With PBEsol, we obtain for Co13Ir3 in P4/mmm (remark: doubtful: it relaxed to a cell whose proportions differ from the given one's by over 8%) a formation energy from the elements of 0.2 eV/atom.

Calculations on RbAuAl2Te4 in P1 with r2SCAN yield a formation energy from the elements of -0.6 eV/atom.

Calculations on Nb2GaN in P63/mmc with r2SCAN yield a formation energy from the elements of -0.8 eV/atom.

Calculations on Rb2SrZn3F12 in R-3m with r2SCAN yield a formation energy from the elements of -2.7 eV/atom.